Simulation summary

Mn₉Au₃₁ [P4/m]
functional: r²SCAN
formation energy: -0.21 eV/atom